Within r2SCAN+U+rVV10, Ni3(P2O7)2 (P-1) is found to have a magnetic moment per formula unit of 0.00 μB.
Within r²SCAN, Zr2ScIr6Co3 (C2/m) (remark: another spin order may be lower) is found to have a magnetic moment of 7.18 μB/formula unit.
Fe4NiInGa (Cm) was studied in PBEsol (remark: another spin order may be lower), where its net magnetic moment equals 8.81 μB per formula unit.
Within PBEsol, VCrCo2Si2 (P21/m) is found to have a total magnetic moment of 0.00 μB per formula unit.